{"compound": "Sn3Si7", "space_group": "R3m", "method": "DFT (PBEsol)", "cell volume V (hexagonal axes) [Å³]": 721.3, "number of formula units Z": 3, "volume per atom [Å³]": 24.04}
{"compound": "CdZn2Te3", "space_group": "P3m1", "method": "DFT (PBE)", "cell volume [Å³]": 190.5, "number of atoms in the cell": 6, "volume per atom [Å³]": 31.75}
{"compound": "PdSr2Ge2", "space_group": "C2/m", "method": "DFT (r2SCAN)", "unit-cell volume (20 atoms) [Å³]": 518.0}
{"compound": "Al12Ni7Na9O36", "space_group": "Amm2", "method": "DFT (r2SCAN)", "unit-cell volume [Å³]": 1327, "number of atoms in the cell": 128, "volume per atom [Å³]": 10.37}
{"compound": "OsRuHf3MgBa6O18", "space_group": "Pm", "method": "DFT (r2SCAN)", "volume of the conventional unit cell [Å³]": 416.1, "number of atoms in the cell": 30}
{"compound": "Cr4MgSe8", "space_group": "R3m", "method": "MACE-MPA-0 (machine-learned potential)", "remark": "doubtful", "unit cell volume (hexagonal axes) [Å³]": 850.7, "number of formula units Z": 3}
{"compound": "wurtzite InAs", "space_group": "P63mc", "method": "PET-OMat-S (machine-learned potential)", "volume of the unit cell (4 atoms) [Å³]": 118.8}
{"compound": "WZnSi2", "space_group": "I-4m2", "method": "SevenNet-0 (machine-learned potential)", "unit cell volume (8 atoms) [Å³]": 109.7}
{"compound": "Tl2AgUS4", "space_group": "P2/m", "method": "r²SCAN+rVV10", "unit cell volume [Å³]": 194.3, "number of formula units Z": 1, "volume per atom [Å³]": 24.29}
{"compound": "TiNa2S3", "space_group": "C2/m", "method": "r²SCAN+rVV10", "unit cell volume [Å³]": 460.3, "number of atoms in the cell": 24}
{"compound": "HfSe2I2", "space_group": "C2/m", "method": "rVV10", "unit cell volume [Å³]": 651.1, "number of atoms in the cell": 20}
{"compound": "Zr2Pd", "space_group": "Fmmm", "method": "optB88-vdW", "unit cell volume (12 atoms) [Å³]": 240.9}
{"compound": "AlPt2", "space_group": "I4/mmm", "method": "DFT (PBEsol)", "unit cell volume (Z = 2) [Å³]": 86.42}
{"compound": "CuPt-type GaAs0.5Sb0.5", "method": "PET-OMAD-S (machine-learned potential)", "unit cell volume (hexagonal axes) [Å³]": 307.0, "number of atoms in the cell": 12, "volume per atom [Å³]": 25.58}
{"compound": "orthorhombic AlKO2", "method": "r²SCAN+rVV10", "unit cell volume [Å³]": 900.5, "number of formula units Z": 16}
{"compound": "BiAgO2", "space_group": "P4mm", "method": "SevenNet-l3i5 (machine-learned potential)", "unit-cell volume (4 atoms) [Å³]": 66.63}
{"compound": "Cu2OBr2", "space_group": "Pmmm", "method": "rev-vdW-DF2", "cell volume [Å³]": 108.1, "number of formula units Z": 1}
{"compound": "EuF3", "space_group": "Pnma", "method": "DFT (r2SCAN)", "unit cell volume (16 atoms) [Å³]": 203.5, "volume per atom [Å³]": 12.72}
{"compound": "HfGe", "space_group": "F-43m", "method": "DFT (PBEsol)", "unit cell volume [Å³]": 217.7, "number of formula units Z": 4}
{"compound": "Bi4SnTe7", "space_group": "P-3m1", "method": "rev-vdW-DF2", "unit cell volume (Z = 1) [Å³]": 411.7, "volume per atom [Å³]": 34.31}
{"compound": "CsCl-type PdLi", "method": "DFT (PBEsol)", "cell volume (Z = 1) [Å³]": 25.41, "volume per atom [Å³]": 12.70}
{"compound": "Mo3Si4C7", "space_group": "R3m", "method": "DFT (PBEsol)", "cell volume (hexagonal axes, 42 atoms) [Å³]": 472.0}
{"compound": "AuSrAs", "space_group": "P63/mmc", "method": "optB88-vdW", "cell volume [Å³]": 150.6, "number of atoms in the cell": 6}
{"compound": "cubic perovskite CaCsF3", "method": "r²SCAN+rVV10", "volume of the conventional unit cell (5 atoms) [Å³]": 90.50}
{"compound": "KCsTe", "space_group": "P4/nmm", "method": "hybrid DFT (HSE06)", "conventional cell volume [Å³]": 288.5, "number of formula units Z": 2, "volume per atom [Å³]": 48.09}
{"compound": "Pd3Sn", "space_group": "R-3m", "method": "hybrid DFT (HSE06)", "unit-cell volume (hexagonal axes) [Å³]": 191.6, "number of atoms in the cell": 12}
{"compound": "ScNaSe2O6", "space_group": "Pnma", "method": "PET-MAD-S 1.6 (machine-learned potential)", "unit cell volume (40 atoms) [Å³]": 571.7}
{"compound": "CuPtLa", "space_group": "Pnma", "method": "DFT (r2SCAN)", "cell volume (12 atoms) [Å³]": 248.5}
{"compound": "NiCoSi4", "space_group": "P4/mmm", "method": "DFT (PBEsol)", "unit-cell volume (Z = 1) [Å³]": 76.37}
{"compound": "Pb4Re6O19", "space_group": "I23", "method": "DFT (r2SCAN)", "unit-cell volume (58 atoms) [Å³]": 792.3}
{"compound": "BaSrO2", "space_group": "P4/mmm", "method": "rigid-ion Morse (force field)", "volume of the unit cell [Å³]": 76.11, "number of atoms in the cell": 4, "volume per atom [Å³]": 19.03}
{"compound": "SnCdAs2", "space_group": "Ama2", "method": "DFT (PBEsol)", "unit cell volume (32 atoms) [Å³]": 901.3}